Calculated properties

Within DFT-r2SCAN, Ti4GeSe8 in R-3m is found to have a Ti 3d partial density of states at the Fermi level per eV per Ti atom of 1.29, a Ge 4s partial density of states at the Fermi level per eV per Ge atom of 0.016, a Ge 4p partial density of states at the Fermi level per eV per Ge atom of 0.11 and a Se 4p partial density of states at the Fermi level per eV per Se atom of 0.085.

Within DFT-r2SCAN, Y4AgZn3 in P4/mmm is found to have an Y 4d partial density of states at the Fermi level per eV per Y atom of 1.22, an Ag 4d partial density of states at the Fermi level per eV per Ag atom of 0.048 and a Zn 3d partial density of states at the Fermi level per eV per Zn atom of 0.021.